Computed values

Q: What does r²SCAN+U give for V2Mo3O12 (space group No. 1)?
A: The total magnetic moment is 0.00 μB per formula unit.

Task: estimate the r²SCAN+rVV10 result for ArAs2 (space group No. 194).
Answer: total magnetic moment 0.00 μB per formula unit

Q: What does r²SCAN+rVV10 give for KCuPu2Cl8 (space group No. 2)?
A: The total magnetic moment is 10.00 μB per formula unit.

Task: estimate the r²SCAN+rVV10 result for CeCd3As3 (space group No. 63).
Answer: total magnetic moment 0.00 μB per formula unit

Q: What does DFT (r2SCAN) give for InO (indium monoxide) (space group No. 221)?
A: The total magnetic moment is 0.00 μB per formula unit.

Task: estimate the DFT (r2SCAN) result for NaBO2 (space group Pnma).
Answer: total magnetic moment 0.00 μB per formula unit

Task: estimate the DFT (r2SCAN) result for CsGaF4 (space group No. 123).
Answer: total magnetic moment 0.00 μB per formula unit

Task: estimate the DFT (r2SCAN) result for BeCN2 (space group No. 119).
Answer: total magnetic moment 0.00 μB per formula unit

Q: What does r²SCAN+rVV10 give for Ca4InBr2Cl (space group No. 65)?
A: The total magnetic moment is 0.00 μB per formula unit.

Task: estimate the vdW-DF-C09 result for IrCo3 (space group No. 12).
Answer: total magnetic moment 4.10 μB per formula unit

Task: estimate the DFT (r2SCAN) result for Ti3Pt3GaGeSi (space group Cm).
Answer: total magnetic moment 0.00 μB per formula unit

Task: estimate the r²SCAN+U+rVV10 result for MnAl2I2Cl6 (space group No. 12).
Answer: total magnetic moment 0.00 μB per formula unit

Q: What does DFT (r2SCAN) give for Ho2MoC2 (space group No. 136) (remark: 4f moments left out)?
A: The total magnetic moment is 0.00 μB per formula unit.

Q: What does DFT (r2SCAN) give for TiTaSbO6 (space group No. 2)?
A: The total magnetic moment is 0.00 μB per formula unit.

Q: What does DFT (PBEsol) give for MnFeSi4 (space group No. 123)?
A: The total magnetic moment is 0.32 μB per formula unit.

Task: estimate the r²SCAN+rVV10 result for LiBaPu2Br8 (space group No. 10).
Answer: total magnetic moment 11.00 μB per formula unit

Task: estimate the DFT (r2SCAN) result for La4RhAu3 (space group Pmm2).
Answer: total magnetic moment 0.00 μB per formula unit

Q: What does DFT (r2SCAN) give for L12 ZrIr3 (space group Pm-3m)?
A: The total magnetic moment is 0.00 μB per formula unit.

Q: What does DFT (r2SCAN) give for Y4CdSi3O13 (space group No. 173)?
A: The total magnetic moment is 0.00 μB per formula unit.

Q: What does DFT (r2SCAN) give for CuMgInTe3 (space group No. 122)?
A: The total magnetic moment is 0.00 μB per formula unit.

Task: estimate the DFT (r2SCAN) result for Gd2MnAl4Si2 (space group No. 139) (remark: the magnetic order is undecided).
Answer: total magnetic moment 12.64 μB per formula unit

Q: What does r²SCAN+D4 give for Y6AuTe5 (space group P-3m1)?
A: The total magnetic moment is 0.00 μB per formula unit.

Q: What does r²SCAN+rVV10 give for KBa2NPo (space group No. 26)?
A: The total magnetic moment is 0.00 μB per formula unit.

Q: What does DFT (r2SCAN) give for MnCu (space group No. 53)?
A: The total magnetic moment is 0.00 μB per formula unit.